1. AlLiMo4O8 [No. 216]: r2SCAN+U theoretical E_gap 2.90 eV
2. iodine monochloride (ICl) [No. 63]: HSE06+D3 theoretical E_gap 2.82 eV
3. K2Fe(TeO4)2·2H2O [P-1]: HSE06 hybrid DFT theoretical E_gap 1.66 eV
4. CMoNTi [No. 99], on the lattice of TiNbCN: HSEsol+SOC theoretical E_gap 0.00 eV
5. 2H-VTe2 [P63/mmc]: HSE06 hybrid DFT theoretical E_gap 0.35 eV
6. W0.119Mo0.881S2 [No. 194], statistically disordered mixed crystal: HSE06 hybrid DFT theoretical E_gap 1.47 eV
7. C10H16N2O2 [No. 2], at 1 GPa: HSE06+D3(BJ) theoretical E_gap 4.12 eV
8. CGa2La2Ru2, (100)-oriented film, about 13 Å thick (on the ordered crystal's own axes): r2SCAN meta-GGA theoretical E_gap 0.00 eV